DFT results

r²SCAN+rVV10 gives RbK2VSe4 (I-42m) an electric field gradient V$_{zz}$ at Rb of -6.53 ×10²¹ V/m², a (V$_{xx}$ − V$_{yy}$)/V$_{zz}$ at the Rb site of 0.00, a magnitude of the Rb quadrupole coupling constant of 21.1 MHz, a highest NQR transition frequency for Rb of 10.5 MHz, an electric field gradient V$_{zz}$ at K of -2.90 ×10²¹ V/m² and a (V$_{xx}$ − V$_{yy}$)/V$_{zz}$ at the K site of 0.16.
r2SCAN meta-GGA gives monoclinic Zr$_{8}$O$_{3}$N (C2/m) a bare Drude plasma energy of 2.95 eV, a lowest of the three principal unscreened plasma energies of 2.55 eV, a position of the lowest plasmon resonance of 15.72 eV, a solar absorptance α$_{s}$ (opaque) of 47 %, a fraction of daylight transmitted by a 10-nm-thick film of 29 % and an energy width ΔE of the hyperbolic window of 0.00 eV.
r²SCAN with HSE06 band edges predicts that O vacancy in YNbO4 (C2/m) (site 4i at 0.13 0 0.97) (remark: further charges may be stable; By its imaginary polar vibration the perfect crystal would distort at 0 K, and these numbers are for the undistorted form) has a zero-phonon line for hole capture in charge state +1 of 4.05 eV, a Franck–Condon shift for hole capture at charge +1 of 1.61 eV, an average phonon energy ⟨ħω⟩ for hole trapping at a defect of charge +1 of 50 meV, a Huang–Rhys factor S (lower bound, hole capture, q = +1) of 32.6 and a peak photon energy emitted if hole capture by the +1 charge state is radiative of 2.43 eV.
r2SCAN meta-GGA gives tetragonal LuPt$_{8}$ intermetallic (I4/mmm) an elastic shear modulus of 81 GPa and a Young's modulus (Y) of 219 GPa.